Calculated properties

r²SCAN predicts that cubic ZrCoNiSn [F-43m, cubic] has a volume of the conventional unit cell of 248.5 Å³ and a number of formula units Z of 4.

HSE gives CdSn4Se5 [I4/mmm] a unit-cell volume of 535.6 Å³, a number of formula units Z of 2 and a volume per atom of 26.78 Å³.

MACE-MPA-0 (machine-learned potential) gives trigonal Fe2Ni [P-3m1, trigonal] a cell volume V of 35.11 Å³ and a number of formula units Z of 1.

GGA-PBE gives trigonal Sn2GeSeTe2 [P3m1, trigonal] a conventional cell volume (6 atoms) of 179.9 Å³ and a volume per atom of 29.98 Å³.

HSE gives Zr4S7Te [R3m] a unit cell volume (hexagonal axes, 36 atoms) of 891.6 Å³.

HSE12 predicts that orthorhombic Sc3GeSe2 [Immm, orthorhombic] has a unit-cell volume of 245.6 Å³ and a number of atoms in the cell of 12.

GGA-PBE predicts that tetragonal Zn2GeS4 [I-42m, tetragonal] has a cell volume V of 309.8 Å³ and a number of atoms in the cell of 14.

LDA predicts that hexagonal Ti6BSb2 [P-62m, hexagonal] has a unit cell volume (Z = 1) of 142.7 Å³.

GGA-PBEsol gives ZrCuInAl [Pmmm] a volume of the conventional unit cell of 69.65 Å³, a number of atoms in the cell of 4 and a volume per atom of 17.41 Å³.

MACE-MPA-0 (machine-learned potential) gives monoclinic Ti2Ta2Co4Al5Ni3 [Cm, monoclinic] a cell volume V (32 atoms) of 430.2 Å³.

GGA-PBEsol predicts that orthorhombic Co3Pd [Imm2, orthorhombic] has a unit cell volume of 92.45 Å³ and a number of atoms in the cell of 8.

r²SCAN gives tetragonal CaCd2BeO4 [I-42m, tetragonal] a unit cell volume (16 atoms) of 213.0 Å³ and a volume per atom of 13.31 Å³.

GGA-PBEsol predicts that CsInF4 [Amm2] has a volume of the conventional unit cell of 244.6 Å³ and a number of atoms in the cell of 12.

GGA-PBE gives rhombohedral Ga2InHf2N5 [R-3m, rhombohedral] a unit cell volume (hexagonal axes, 30 atoms) of 374.7 Å³.

MACE-MPA-0 (machine-learned potential) predicts that Ag2HgGeTe4 [Pmn21] has a unit cell volume of 537.7 Å³, a number of formula units Z of 2 and a volume per atom of 33.61 Å³.

r²SCAN gives arsenopyrite-type RhSb2 a cell volume (12 atoms) of 266.4 Å³.